Computed values

PET-OMat-S (machine-learned potential) gives CoFe6Ni7 (P4/mmm) a cell volume V (14 atoms) of 156.0 Å³ and a volume per atom of 11.14 Å³.
DFT-PBEsol predicts that AgIn3Sb3 (I4mm) has a cell volume V (Z = 2) of 343.7 Å³ and a volume per atom of 24.55 Å³.
HISS gives Hf6GaSb2 (P-62m) a cell volume V (9 atoms) of 189.0 Å³ and a volume per atom of 21.00 Å³.
DFT-r2SCAN predicts that SrPdSn3 (Fmm2) has a cell volume V of 526.7 Å³ and a number of formula units Z of 4.
DFT-PBE predicts that tantalum (Im-3m) has a cell volume V (2 atoms) of 36.66 Å³.
DFT-PBEsol predicts that Ag2GeSSe2 (Cmc2_1) has a cell volume V (Z = 4) of 566.6 Å³ and a volume per atom of 23.61 Å³.
DFT-r2SCAN gives Hf2Ti4PdSb (Pm) a cell volume V of 144.8 Å³ and a number of formula units Z of 1.
DFT-r2SCAN predicts that Li2SrBr4 (P-1) has a cell volume V (Z = 2) of 408.4 Å³ and a volume per atom of 29.17 Å³.
MACE-MPA-0 (machine-learned potential) predicts that La2IrO5 (I4/m) has a cell volume V of 489.0 Å³ and a number of atoms in the cell of 32.
rev-vdW-DF2 gives PdGa2I8 (C2/m) a cell volume V (Z = 2) of 854.9 Å³ and a volume per atom of 38.86 Å³.
PET-OMAD-S (machine-learned potential) gives Al2SbP (P-4m2) a cell volume V (4 atoms) of 97.71 Å³ and a volume per atom of 24.43 Å³.
DFT (LDA) gives Fe2PtPd9 (P4/mmm) a cell volume V of 166.2 Å³ and a number of formula units Z of 1.
r2SCAN+rVV10 gives KAgZrS3 (Cmcm) a cell volume V (Z = 4) of 540.0 Å³ and a volume per atom of 22.50 Å³.
DFT-r2SCAN predicts that ScNbS4 (P2/c) has a cell volume V (12 atoms) of 255.5 Å³.
DFT-r2SCAN predicts that CaAlAs (Cmcm) has a cell volume V (12 atoms) of 289.9 Å³ and a volume per atom of 24.16 Å³.
PET-OMAD-S (machine-learned potential) predicts that Mg4SiGe3N8 (P-4) has a cell volume V of 183.8 Å³ and a number of formula units Z of 1.